{"formula": "MoRu3Si4", "sg": "#146", "xc": "DFT (PBEsol)", "lowest zone-center optical phonon frequency (negative if imaginary) [cm-1]": 156.2}
{"formula": "Ba2ZrTiO6", "sg": "Fm-3m", "case": "+1.5% uniaxial strain along [111], other dimensions held", "xc": "DFT (PBEsol)", "lowest zone-center optical phonon frequency (negative if imaginary) [cm-1]": 88.91, "ε_∞ (isotropic average)": 5.683, "direction-averaged n(0)": 2.384, "extraordinary minus ordinary refractive index": 0.009}